Calculated properties

PBE gives YFeGa3Ge [I4mm] a total magnetic moment of 0.00 μB per formula unit.

HSE06 predicts that PtHf3Ti12O32 [C2, No. 5] has a magnetic moment of 0.00 μB/formula unit.

r2SCAN+rVV10 predicts that YRuVO6 [Pc, No. 7] has a total magnetic moment per formula unit of 0.00 μB.

r2SCAN predicts that braggite PdPt3S4 has a net moment of 0.00 μB/formula unit.

r2SCAN predicts that Zr2Zn2Al [I4/mmm, No. 139] has a total moment μ_tot of 0.00 μB per formula unit.

HSE06 gives Sc3InS6 [R3, No. 146] a magnetic moment per formula unit of 0.00 μB.

r2SCAN gives Li4Sr4Ga3AlN8 [Pm, No. 6] a magnetic moment of 0.00 μB per formula unit.

r2SCAN gives Sc4CoIn3 [P4/mmm, No. 123] a net magnetic moment of 0.33 μB/formula unit.

r2SCAN predicts that half-Heusler LiMgP has a net magnetic moment of 0.00 μB/formula unit.

r2SCAN predicts that Ba3SrSn4O12 [Pmmm, No. 47] has a magnetic moment of 0.00 μB/formula unit.

r2SCAN+U gives Mg3MnO4 [Pm-3m, No. 221] a magnetic moment of 0.00 μB per formula unit.

PBEsol predicts that Ti3V3GeSi2 [P-62m, No. 189] (remark: another spin order may be lower) has a magnetic moment of 1.49 μB per formula unit.

PBE gives niobium tetrachloride (NbCl4) [C2/m, No. 12] a total magnetic moment of 0.00 μB per formula unit.

r2SCAN predicts that BaSr5O6 [C2/m, No. 12] has a total spin moment of 0.00 μB per formula unit.

r2SCAN+rVV10 gives InAlF4 [P4/mmm, No. 123] a net moment of 0.00 μB/formula unit.

LDA predicts that CdCl2-type manganese(II) chloride (remark: not the ground state) has a magnetic moment of 5.00 μB per formula unit.

MS2 predicts that Cu12Sb4S13 [I-43m] has a total magnetic moment per formula unit of 1.99 μB.

PBEsol gives Li2CrInO4 [C2/m, No. 12] a net magnetic moment of 0.00 μB per formula unit.

r2SCAN+rVV10 gives AsTeCl [Pnma, No. 62] a magnetic moment per formula unit of 0.00 μB.

r2SCAN+U+rVV10 predicts that CoWCl5 [C222_1, No. 20] has a magnetic moment of 0.00 μB/formula unit.

r2SCAN gives GdMgOsB6 [P2/m, No. 10] a net moment per formula unit of 6.9 μB.

PBEsol+SOC gives CrPt [Pmma, No. 51] a magnetic moment per formula unit of 0.00 μB.

r2SCAN-L predicts that Cr2N [P-31m] (remark: in its own antiferromagnetic order) has a total magnetic moment of 0.00 μB/formula unit.

r2SCAN+rVV10 gives Au2SbO3 [C2/m] (remark: the magnetic order is undecided) a net moment per formula unit of 0.16 μB.